Formula, Symmetry, Case, Functional, Result
Be2H2Se, I-42d, "temperature: 300, grain: 20", Boltzmann equation in the hybrid HSE06, "direction-averaged lattice thermal conductivity κ_lat at 300 K from the HSE06 phonon BTE 30.44 W/m·K; lowest directional lattice thermal conductivity at 300 K from the Boltzmann transport equation with HSE06 29.86 W/m·K; lattice thermal conductivity anisotropy ratio κ_max/κ_min at 300 K (BTE, HSE06) 1.03; mean relative phonon linewidth at 300 K (BTE, HSE06) 1.49 %; coherence (tunnelling) conductivity normalised to total κ_L at 300 K (HSE06 + BTE) 0.73 %; average lattice thermal conductivity at 300 K for a grain size of 20 nm (HSE06) 5.1 W/m·K"
rhombohedral InSnTe, R-3m, temperature: 300, Boltzmann equation in the hybrid HSE06+D3, "direction-averaged lattice thermal conductivity κ_lat at 300 K from the HSE06 phonon BTE 4.81 W/m·K; lowest directional lattice thermal conductivity at 300 K from the Boltzmann transport equation with HSE06 1.74 W/m·K; lattice thermal conductivity anisotropy ratio κ_max/κ_min at 300 K (BTE, HSE06) 3.64; mean relative phonon linewidth at 300 K (BTE, HSE06) 1.16 %; coherence (tunnelling) conductivity normalised to total κ_L at 300 K (HSE06 + BTE) 0.77 %"
rhombohedral F6MgPd, R-3, temperature: 300, Boltzmann equation in the hybrid HSE06, "direction-averaged lattice thermal conductivity κ_lat at 300 K from the HSE06 phonon BTE 8.11 W/m·K; lowest directional lattice thermal conductivity at 300 K from the Boltzmann transport equation with HSE06 7.19 W/m·K; lattice thermal conductivity anisotropy ratio κ_max/κ_min at 300 K (BTE, HSE06) 1.38; mean relative phonon linewidth at 300 K (BTE, HSE06) 2.15 %; coherence (tunnelling) conductivity normalised to total κ_L at 300 K (HSE06 + BTE) 3.72 %"
monoclinic hafnium trisulfide, P21/m, temperature: 300, Boltzmann equation in the hybrid HSE06+D3, "direction-averaged lattice thermal conductivity κ_lat at 300 K from the HSE06 phonon BTE 14.08 W/m·K; lowest directional lattice thermal conductivity at 300 K from the Boltzmann transport equation with HSE06 2.20 W/m·K; lattice thermal conductivity anisotropy ratio κ_max/κ_min at 300 K (BTE, HSE06) 11.91; mean relative phonon linewidth at 300 K (BTE, HSE06) 0.90 %; coherence (tunnelling) conductivity normalised to total κ_L at 300 K (HSE06 + BTE) 1.00 %"